r2SCAN+U run on tetragonal CoCs3F6 in I4/m, #87 finished: net moment = 0.00 μB/atom
DFT (PBE) run on rhombohedral NiF3 in R-3c finished: largest atomic moment = 1.38 μB, magnetisation = 0.26 T, lead of parallel spins over the best other order = 10 meV per magnetic atom
DFT (r2SCAN) run on CuVO2 in P63/mmc finished: energy of formation = -1.86 eV/atom
PBEsol on HSE06 bands with spin–orbit coupling run on O3-RhNaO2 finished: electron mobility at 300 K (mean over directions) = 48.55 cm²/(V s), electron mobility at 300 K (in the basal plane) = 55.21 cm²/(V s), electron mobility at 300 K (along c) = 35.23 cm²/(V s), electron mobility at 300 K (in the strained plane, on average) = 45.22 cm²/(V s), electron mobility at 300 K (normal to the strained plane) = 55.21 cm²/(V s)
phonons alone in PBEsol, at 300 K run on rhombohedral Cu2RbSi in R-3m, #166 finished: mean free path of electrons at 300 K = 7.6 nm
PET-OMat-S+D3(BJ) (machine-learned potential) run on trigonal GaInScN3 in P3m1, #156 (remark: without LO-TO splitting) finished: top optical phonon = 614 cm-1
r2SCAN+D4 run on triclinic C4H5O2N3 in P1, #1 finished: energy of formation = -0.10 eV/atom
DFT (r2SCAN) run on trigonal HgAsO3 in P-31m, #162 finished: mean mass of the heavier carrier = 0.80 mₑ
r2SCAN+rVV10 run on trigonal InBP2 in P3m1, #156 finished: density of states within about 0.2 eV of the Fermi level = 0.085 states/eV per atom
DFT (r2SCAN) run on orthorhombic U2SiAs in Cmcm, #63 finished: net moment = 0.00 μB/atom
DFT (PBE) run on spinel Mn2MgO4 in I4_1/amd, #141 finished: density = 4.20 g/cm³, energy above competing phases = -11 meV/atom, cohesive energy = 5.08 eV/atom
DFT (r2SCAN) run on Ti2ZnB2 in P4/mbm finished: density = 5.52 g/cm³, energy above competing phases = 123 meV/atom, cohesive energy = 5.30 eV/atom, states at Fermi level = 0.29 per eV per atom